DFT results

double perovskite lanthanum zinc titanate, vacancy on the oxygen sublattice (V<sub>O</sub>), 4e site at (0.34, 0.22, 0.04), most favorable growth conditions for the defect; r2SCAN with HSE06 band edges; formation energy with Fermi level at valence band top (charge +2) -3.95 eV; formation energy with Fermi level at valence band top (charge +1) -0.80 eV; formation energy with Fermi level at valence band top (charge 0) 2.46 eV; formation energy with Fermi level at valence band top (charge -1) 6.49 eV
3R-tungsten diselenide, arsenic replacing selenium (As<sub>Se</sub>), under growth conditions most conducive to the defect, on the 3a site at (0, 0, 0.25); r2SCAN+rVV10 with HSE06 band edges; formation energy with Fermi level at valence band top (charge 0) 0.88 eV; formation energy with Fermi level at valence band top (charge -1) 0.97 eV
SnBa<sub>2</sub> [No. 62], boron replacing tin (B<sub>Sn</sub>), growth conditions giving the lowest defect formation energy; r2SCAN with HSE06 band edges; formation energy with Fermi level at valence band top (charge +3) 2.81 eV; formation energy with Fermi level at valence band top (charge +2) 2.29 eV; formation energy with Fermi level at valence band top (charge +1) 2.31 eV; formation energy with Fermi level at valence band top (charge -1) 2.92 eV
Er3CuSnS7 [P63], S vacancy, site 6c at 0.08 0.56 0.25, in the growth that favours it most; r2SCAN with HSE06 band edges (remark: further charges may be stable); formation energy with Fermi level at valence band top (charge +2) -0.29 eV; formation energy with Fermi level at valence band top (charge +1) 0.72 eV; formation energy with Fermi level at valence band top (charge 0) 1.19 eV
AlZn<sub>2</sub>O<sub>2</sub>N [No. 36], hydrogen interstitial defect (H<sub>i</sub>), growth conditions giving the lowest defect formation energy; r2SCAN with HSE06 band edges; formation energy with Fermi level at valence band top (charge +1) -0.98 eV; formation energy with Fermi level at valence band top (charge 0) 2.29 eV; formation energy with Fermi level at valence band top (charge -1) 5.61 eV
Y<sub>3</sub>LuO<sub>6</sub> [No. 5], vacancy on the lutetium sublattice (V<sub>Lu</sub>), under growth conditions most conducive to the defect, on the 2a site at (0, 0.5, 0); r2SCAN with HSE06 band edges; formation energy with Fermi level at valence band top (charge +3) 3.76 eV; formation energy with Fermi level at valence band top (charge +2) 4.04 eV; formation energy with Fermi level at valence band top (charge +1) 4.95 eV; formation energy with Fermi level at valence band top (charge 0) 6.02 eV; formation energy with Fermi level at valence band top (charge -2) 9.11 eV; formation energy with Fermi level at valence band top (charge -3) 11.04 eV
AlY<sub>3</sub>O<sub>6</sub> [No. 36], aluminum-on-yttrium antisite (Al<sub>Y</sub>), Wyckoff position 8b at (0.19, 0.39, 0.04), most favourable chemical potential limit for the defect; r2SCAN with HSE06 band edges (remark: further charges may be stable); formation energy with Fermi level at valence band top (charge +1) 0.68 eV; formation energy with Fermi level at valence band top (charge 0) 1.61 eV; formation energy with Fermi level at valence band top (charge -1) 7.15 eV; formation energy with Fermi level at valence band top (charge -2) 12.50 eV
spinel germanium nitride, nitrogen self-interstitial (N<sub>i</sub>), atomic chemical potentials pinned by the products of host decomposition; r2SCAN with HSE06 band edges (remark: further charges may be stable); formation energy with Fermi level at valence band top (charge +1) 3.75 eV; formation energy with Fermi level at valence band top (charge 0) 5.40 eV; formation energy with Fermi level at valence band top (charge -2) 11.89 eV
TiCu<sub>2</sub>Te<sub>3</sub> [No. 12], vacancy on the tellurium sublattice (V<sub>Te</sub>), 4i site at (0.42, 0, 0.64), under the growth conditions most favorable for the defect; r2SCAN with HSE06 band edges (remark: further charges may be stable); formation energy with Fermi level at valence band top (charge +2) 1.89 eV; formation energy with Fermi level at valence band top (charge +1) 1.87 eV
Ta<sub>7</sub>BiO<sub>19</sub> [No. 188], lead replacing bismuth (Pb<sub>Bi</sub>), growth conditions giving the lowest defect formation energy; r2SCAN with HSE06 band edges (remark: further charges may be stable); formation energy with Fermi level at valence band top (charge -1) 2.29 eV
Ga4As3P [P-43m], interstitial P, in the growth that favours it most; r2SCAN with HSE06 band edges; formation energy with Fermi level at valence band top (charge +2) 3.38 eV; formation energy with Fermi level at valence band top (charge +1) 2.88 eV; formation energy with Fermi level at valence band top (charge 0) 3.44 eV; formation energy with Fermi level at valence band top (charge -1) 4.28 eV
AgMoO<sub>6</sub>P [No. 14], nitrogen replacing oxygen (N<sub>O</sub>), 4e site at (0.04, 0.16, 0.76), most favorable growth conditions for the defect; r2SCAN with HSE06 band edges; formation energy with Fermi level at valence band top (charge -1) 5.00 eV
t-lanthanum niobate, oxygen self-interstitial (O<sub>i</sub>), growth conditions giving the lowest defect formation energy; r2SCAN with HSE06 band edges; formation energy with Fermi level at valence band top (charge +2) 0.41 eV; formation energy with Fermi level at valence band top (charge +1) 1.15 eV; formation energy with Fermi level at valence band top (charge 0) 2.27 eV; formation energy with Fermi level at valence band top (charge -1) 4.98 eV; formation energy with Fermi level at valence band top (charge -2) 7.26 eV
MgTi<sub>2</sub>O<sub>10</sub>P<sub>2</sub> [No. 14], titanium self-interstitial (Ti<sub>i</sub>), growth conditions giving the lowest defect formation energy; r2SCAN with HSE06 band edges (remark: further charges may be stable); formation energy with Fermi level at valence band top (charge +4) -10.56 eV; formation energy with Fermi level at valence band top (charge +3) -8.66 eV; formation energy with Fermi level at valence band top (charge +2) -6.21 eV
Sn<sub>3</sub>CdCs<sub>2</sub>Se<sub>8</sub> [No. 19], praseodymium replacing cadmium (Pr<sub>Cd</sub>), growth conditions giving the lowest defect formation energy; r2SCAN+rVV10 with HSE06 band edges (remark: further charges may be stable); formation energy with Fermi level at valence band top (charge +1) 0.14 eV; formation energy with Fermi level at valence band top (charge 0) 1.94 eV; formation energy with Fermi level at valence band top (charge -1) 3.69 eV
LiBaAs [P-6m2], O on As's site, in the growth that favours it most; r2SCAN+rVV10 with HSE06 band edges; formation energy with Fermi level at valence band top (charge +1) 0.84 eV; formation energy with Fermi level at valence band top (charge 0) 2.05 eV; formation energy with Fermi level at valence band top (charge -1) 4.01 eV
ZnGa<sub>2</sub>S<sub>4</sub> (zinc thiogallate) [No. 111], sulfur self-interstitial (S<sub>i</sub>), growth conditions giving the lowest defect formation energy; r2SCAN with HSE06 band edges; formation energy with Fermi level at valence band top (charge +2) 0.55 eV; formation energy with Fermi level at valence band top (charge +1) 1.27 eV; formation energy with Fermi level at valence band top (charge 0) 2.03 eV; formation energy with Fermi level at valence band top (charge -1) 5.88 eV; formation energy with Fermi level at valence band top (charge -2) 8.79 eV
Cu2CdSiTe2Se2 [Fmm2], Li on Cd's site, in the growth that favours it most; r2SCAN+rVV10 with HSE06 band edges; formation energy with Fermi level at valence band top (charge 0) 0.63 eV; formation energy with Fermi level at valence band top (charge -1) 0.68 eV
GaSc<sub>3</sub>Te<sub>6</sub> [No. 36], hydrogen interstitial defect (H<sub>i</sub>), growth conditions giving the lowest defect formation energy; r2SCAN+rVV10 with HSE06 band edges; formation energy with Fermi level at valence band top (charge +1) 1.21 eV; formation energy with Fermi level at valence band top (charge -1) 1.66 eV
Mg3TeO6 [R3], Cl on O's site, site 9b at 0.05 0.37 0.28, in the growth that favours it most; r2SCAN with HSE06 band edges; formation energy with Fermi level at valence band top (charge +1) -0.28 eV; formation energy with Fermi level at valence band top (charge 0) 3.75 eV; formation energy with Fermi level at valence band top (charge -1) 7.99 eV
TiAl<sub>2</sub>MgO<sub>6</sub> [No. 146], lithium replacing magnesium (Li<sub>Mg</sub>), growth conditions giving the lowest defect formation energy; r2SCAN with HSE06 band edges (remark: further charges may be stable); formation energy with Fermi level at valence band top (charge 0) 2.00 eV; formation energy with Fermi level at valence band top (charge -1) 3.25 eV
ZnCd<sub>2</sub>MgTe<sub>4</sub> [No. 82], hydrogen interstitial defect (H<sub>i</sub>), growth conditions giving the lowest defect formation energy; r2SCAN+rVV10 with HSE06 band edges; formation energy with Fermi level at valence band top (charge +1) 0.95 eV; formation energy with Fermi level at valence band top (charge -1) 3.15 eV
monoclinic AlGaO<sub>3</sub>, chlorine replacing oxygen (Cl<sub>O</sub>), 4i site at (0.17, 0, 0.62), under the growth conditions most favorable for the defect; r2SCAN with HSE06 band edges (remark: further charges may be stable); formation energy with Fermi level at valence band top (charge +1) -1.32 eV; formation energy with Fermi level at valence band top (charge -1) 9.04 eV
Sr<sub>6</sub>YAlB<sub>6</sub>O<sub>18</sub> [No. 148], holmium replacing yttrium (Ho<sub>Y</sub>), growth conditions giving the lowest defect formation energy; r2SCAN with HSE06 band edges (remark: further charges may be stable; Its formation energy is below zero at every Fermi level, so either the crystal takes up this defect in bulk, or a competing phase that would limit it isn't listed); formation energy with Fermi level at valence band top (charge 0) -0.55 eV